Calculated properties

When Mg$_{4}$Rb$_{2}$KCsP$_{4}$ (I4mm) (-1% biaxial strain in the (100) plane) is calculated with DFT-r2SCAN (remark: without LO-TO splitting), the highest zone-center phonon is 344 cm-1.
We ran DFT-r2SCAN on Cr$_{2}$W$_{2}$V$_{5}$ (P$\bar{1}$) and found that its mean Bader charge (V) is 0.38 e, its mean Bader charge (W) is -0.76 e and its mean Bader charge (Cr) is -0.18 e.
We ran HSE06+D3(BJ) on Y$_{2}$H$_{2}$SeS$_{3}$ (Pm) (-1.5% uniaxial strain along [010]) and found that its calculated band gap is 2.66 eV.
When HfFeCo2B (P4/mmm) is calculated with DFT-r2SCAN, the reflectance (450 nm) is 53 %, the reflectance (550 nm) is 51 %, the reflectance (633 nm) is 49 % and the reflectance (650 nm) is 50 %.
When Ge$_{2}$IrTe$_{2}$Se$_{2}$ (C2/m) is calculated with r2SCAN+rVV10, the states at the Fermi level per eV per atom of its element (Ge 4s) is 0.044, the states at the Fermi level per eV per atom of its element (Ge 4p) is 0.089, the states at the Fermi level per eV per atom of its element (Ir 5d) is 0.32, the states at the Fermi level per eV per atom of its element (Te 5s) is 0.012, the states at the Fermi level per eV per atom of its element (Te 5p) is 0.39 and the states at the Fermi level per eV per atom of its element (Se 4p) is 0.45.
We ran r2SCAN+U on VTlCs$_{2}$F$_{6}$ (R$\bar{3}$m) and found that its bulk over shear modulus is 2.70, its longitudinal sound speed is 3.36 km/s, its transverse sound speed is 1.67 km/s, its mean sound speed is 1.88 km/s, its Debye temperature is 207 K and its minimum lattice thermal conductivity is 0.51 W/(m K).
When Cl$_{\mathrm{S}}$ in Au$_{3}$SbS$_{3}$ (R3c) is calculated with DFT-HSE06, the transition level above valence band (+1/0) is 1.23 eV, the transition level below conduction band (+1/0) is 0.78 eV, the transition level above valence band (0/-1) is 1.75 eV and the transition level below conduction band (0/-1) is 0.25 eV.
When the (010) surface plane of ordered In$_{0.2}$Ga$_{0.8}$As (Cm) (6.1 Å film) is calculated with DFT-r2SCAN, the surface energy is 0.71 J/m2.
We ran DFT (LDA) on Re$_{2}$Ti$_{2}$S$_{7}$Te (Pm) and found that its density of states within about 0.4 eV of the Fermi level is 0.331 states/eV per atom.
We ran r2SCAN + SOC on Cu2CdSnTe3S (Cm) (remark: The undoped crystal's own electrons and holes change the coefficient by 10 μV/K or more up to 10¹⁸ per cm³ at 300 K, up to 10¹⁹ at 600 K and up to 10²⁰ at 900 K, and the second set's often at heavier doping and lower temperature too. Those values, of which some even have their sign reversed, hang on the gap, and on giving electrons and holes the same relaxation time. r2SCAN usually makes a gap too narrow. HSE06 gives these bands a gap of 0.62 eV) and found that its undoped carriers of each sign (300 K) is 5.7e+17 per cm³, its undoped carriers of each sign (600 K) is 6e+18 per cm³ and its undoped carriers of each sign (900 K) is 2e+19 per cm³.
When In2Ga5As7 (R3m) is calculated with DFT-r2SCAN, the electron effective mass is 0.03 m_e.
When p-type carriers in anti-K2NiF4-type K$_{4}$OBr$_{2}$ is calculated with r2SCAN + SOC, the highest power factor over relaxation time (300 K) is 25 ×10¹⁰ W/(m K² s), the highest power factor over relaxation time (600 K) is 45 ×10¹⁰ W/(m K² s) and the highest power factor over relaxation time (900 K) is 54 ×10¹⁰ W/(m K² s).
When Be$_{3}$Cd$_{4}$Si$_{3}$O$_{12}$Se (P$\bar{4}$3n) is calculated with DFT-r2SCAN, the highest phonon frequency is 1024 cm-1, the mean phonon frequency is 458 cm-1, the Debye temperature of the mean phonon frequency is 879 K, the widest phonon gap is 100 cm-1, the zero point energy is 85.2 meV/atom and the isochoric specific heat at 298 K is 0.460 J/(g K).
When Sn$_{3}$Ru$_{2}$La$_{3}$ (C2/m) is calculated with DFT-r2SCAN, the calculated band gap is 0.00 eV.
When CoGe (Pnma) (-1% biaxial strain in the (010) plane) is calculated with DFT-r2SCAN, the lowest optical phonon at the zone centre (negative if imaginary) is 114.5 cm⁻¹.
When ZnMgNd$_{2}$As$_{2}$O$_{2}$ (P$\bar{4}$m2) is calculated with r2SCAN+rVV10, the shear modulus is 45 GPa and the Young's modulus is 113 GPa.
We ran DFT-r2SCAN on F$_{\mathrm{O}}$ in CuSr$_{2}$O$_{2}$Cl (R$\bar{3}$m) (1 in 8) and found that its net spin moment of the cell is 1 μB and its largest spin moment on one atom is 0.202 μB.
When Ca2Au3Al (Cm) is calculated with DFT-r2SCAN, the states at the Fermi level per eV per atom of its element (Ca 3d) is 0.38, the states at the Fermi level per eV per atom of its element (Au 5d) is 0.076 and the states at the Fermi level per eV per atom of its element (Al 3p) is 0.98.
We ran DFT-r2SCAN on BiNiGd (F$\bar{4}$3m) and found that its electron density of states mass is 3.0 m_e, its effective density of conduction states at 300 K is 1.3e+20 per cm³, its distance to the next conduction band of its spin is 0.86 eV, its hole mass is 0.32 m_e, its hole density of states mass is 0.81 m_e and its effective density of valence states at 300 K is 1.8e+19 per cm³.
When BaAu2SnGe (P4/nmm) is calculated with DFT-r2SCAN, the width of hyperbolic range is 0.00 eV and the mean interband ε2 from 800 to 2500 nm is 31.
When In$_{3}$Ag$_{2}$RuMg$_{3}$ (P$\bar{6}$2m) is calculated with DFT-r2SCAN, the states at the Fermi level per eV per atom of its element (Ru 4d) is 1.04, the states at the Fermi level per eV per atom of its element (Ag 4d) is 0.031, the states at the Fermi level per eV per atom of its element (In 5s) is 0.096 and the states at the Fermi level per eV per atom of its element (In 5p) is 0.46.
When K2(OH)Br (P21/m) is calculated with DFT-r2SCAN, the electron Frohlich coupling is 3.57, the electron polaron binding is 106 meV, the electron polaron mass is 0.94 m_e and the mean longitudinal polar phonon is 28 meV.
We ran DFT-r2SCAN on CaAgAsS$_{4}$ (I$\bar{4}$) and found that its density is 3.280 g/cm³, its mean distance to the nearest neighbour is 2.319 Å, its lattice constant a is 5.544 Å, its lattice constant c is 11.57 Å and its mean distance from the Ca site to its 4 nearest neighbours is 2.730 Å.
We ran r2SCAN + SOC on Pb$_{5}$TeO$_{8}$ (P2$_{1}$/c) and found that its valence spin splitting is 0.00 meV, its valence spin splitting coefficient α is 0.00 eV Å, its conduction spin splitting is 0.00 meV and its conduction spin splitting coefficient α is 0.00 eV Å.
When SrGeO$_{3}$ (P2$_{1}$/c) is calculated with DFT-r2SCAN, the electrons per atom (filled shells, Ge 4s) is 0.6, the band centre from the valence band top (filled shells, Ge 4s) is -6.53 eV, the electrons per atom (filled shells, Ge 4p) is 1.0, the band centre from the valence band top (filled shells, Ge 4p) is -3.53 eV, the electrons per atom (filled shells, O 2p) is 5.1 and the band centre from the valence band top (filled shells, O 2p) is -1.72 eV.
When orthorhombic Pd$_{3}$B(010) with a tetragonal Sn(100) overlayer is calculated with r2SCAN+rVV10, the work of separation is 2.69 J/m², the shortest distance across is 2.68 Å and the contact potential is -0.295 eV.
When Rb4Au2BiP (Amm2) is calculated with r2SCAN+rVV10, the field gradient Vzz (Bi) is -33.4 ×10²¹ V/m², the field gradient's asymmetry (Bi) is 0.18, the quadrupole coupling size (Bi) is 341 MHz, the highest NQR line (Bi) is 56.7 MHz, the field gradient Vzz (P) is -3.62 ×10²¹ V/m² and the field gradient's asymmetry (P) is 0.08.
We ran r2SCAN + SOC on CrIr2Pt (P4/mmm) and found that its spin magnetisation is 0.41 T.
We ran DFT-r2SCAN on U$_{2}$CoS$_{5}$ (C2/c) (at 300 K) and found that its lattice thermal conductivity within one 100 nm grain (a) is 1.0 W/(m K), its lattice thermal conductivity within one 100 nm grain (b) is 0.82 W/(m K) and its lattice thermal conductivity within one 100 nm grain (c) is 1.0 W/(m K).
We ran DFT-PBEsol on MoTa$_{7}$ (P4/mmm) and found that its lowest optical phonon at the zone centre (negative if imaginary) is 101.9 cm⁻¹, its resistivity from phonons at 300 K (in the basal plane) is 13.46 μΩ cm, its resistivity from phonons at 300 K (along c) is 13.51 μΩ cm, its electron-phonon coupling constant λ is 0.795 and its electrons' mean free path at 300 K is 3.950 nm.
When AgB$_{2}$PO$_{6}$ (C2/c) is calculated with r2SCAN+rVV10, the elastic constant (C44) is 35.1 GPa, the elastic constant (C55) is 31.2 GPa, the elastic constant (C66) is 18.8 GPa, the elastic constant (C15) is 1.7 GPa, the elastic constant (C25) is 4.9 GPa and the elastic constant (C35) is -21.7 GPa.
We ran r2SCAN shifted to the HSE06 gap on Pb$_{6}$O$_{10}$B$_{3}$F (Pbcm) and found that its onset of direct absorption at 1 per μm is 4.05 eV, its calculated onset above band gap is 0.20 eV, its onset of direct absorption at 10 per μm is 4.52 eV, its direct absorption at 589 nm is 0.00 per μm and its efficiency of an ideal solar cell 0.5 μm thick by direct absorption is 0.1 %.